Calculated properties

Formula	Space group	Theory	Cell volume [Å³]	Number of formula units Z
Cl₃ILi₄	No. 121	r²SCANh	371.2	2